compound; space group; functional; result
rock salt lanthanum monophosphide; -; DFT (LDA); "cell volume 209.7 Å³; number of formula units Z 4"
NbNi2In; P4/mmm; SevenNet-0 (machine-learned potential); "conventional cell volume 61.11 Å³; number of atoms in the cell 4; volume per atom 15.28 Å³"
orthorhombic AlCoRuTi; Pmmm, #47; DFT-HSE06; "volume of the unit cell 51.38 Å³; number of formula units Z 1"
rhombohedral SnPbI4; R-3m, #166; rev-vdW-DF2; unit cell volume (hexagonal axes, Z = 3) 750.1 Å³
hexagonal AlGaNi2S5; P63mc, #186; r2SCAN+rVV10; "cell volume 325.3 Å³; number of atoms in the cell 18"
orthorhombic SnTi3; -; PET-OMAD-S (machine-learned potential); "cell volume 277.5 Å³; number of atoms in the cell 16; volume per atom 17.34 Å³"
tetragonal Ag3Ba2Se2S2; I4/mmm, #139; DFT-PBEsol; "volume of the unit cell 431.4 Å³; number of atoms in the cell 18"
calcite-type VBO3; R-3c; rev-vdW-DF2; unit cell volume (hexagonal axes, 30 atoms) 267.9 Å³
rhombohedral VCsCl6; R-3, #148; DFT (LDA); "cell volume V (hexagonal axes) 575.9 Å³; number of atoms in the cell 24"
rhombohedral SrHg4As2; R-3m, #166; DFT-r2SCAN; "cell volume (hexagonal axes) 536.0 Å³; number of atoms in the cell 21; volume per atom 25.52 Å³"
Li8Cd3; R-3m; DFT-r2SCAN; unit cell volume (hexagonal axes, Z = 3) 603.6 Å³
tetragonal Mn2HfAsP; I4mm, #107; DFT-r2SCAN; "cell volume 137.6 Å³; number of atoms in the cell 10"
tetragonal dibarium germanate; I4/mmm, #139; DFT-HSE06; "unit cell volume 206.7 Å³; number of formula units Z 2; volume per atom 14.76 Å³"
tetragonal calcium nickel nitride; P42/mmc, #131; DFT-HSE06; "conventional cell volume 87.86 Å³; number of formula units Z 2"
In2AlN3; P63mc; DFT-PBEsol; cell volume (Z = 2) 165.2 Å³
orthorhombic MgB2ON2; Cmc21, #36; DFT-r2SCAN; "unit cell volume 190.1 Å³; number of formula units Z 4"
tetragonal strontium titanium trioxide; I4/mcm, #140; PBEsol+U; "unit cell volume 239.8 Å³; number of atoms in the cell 20"
β-tritin tetranitride; P63/m, #176; DFT-PBEsol; unit-cell volume (14 atoms) 232.1 Å³
orthorhombic Mn4ScLuC4; F222, #22; DFT-r2SCAN; unit cell volume (Z = 4) 432.0 Å³
MgCd3Te3S; Cm; PET-MAD-S 1.6 (machine-learned potential); "unit cell volume (16 atoms) 511.5 Å³; volume per atom 31.97 Å³"
Ga2NP; P3m1; DFT-PBE; "cell volume V 64.54 Å³; number of atoms in the cell 4"
tetragonal Th2Sb3Se; P4mm, #99; DFT-r2SCAN; volume of the conventional unit cell (6 atoms) 171.3 Å³
tetragonal DyCsTe4; P4/nbm, #125; r2SCAN+rVV10; "unit-cell volume 439.8 Å³; number of atoms in the cell 12"
cubic Cs3AsF6; Fm-3m, #225; DFT-r2SCAN; unit-cell volume (Z = 4) 907.1 Å³